Simulation summary

Q: What does GGA-PBEsol give for AlP3Sc2 (P-6m2)?
A: The unit cell volume is 106.9 Å³, the number of atoms in the cell is 6 and the volume per atom is 17.81 Å³.